Simulation summary

DFT (LDA) predicts that HfPd2Al in No. 225 (lattice fixed to that of HfCu2Al) has a compression modulus of 297 GPa.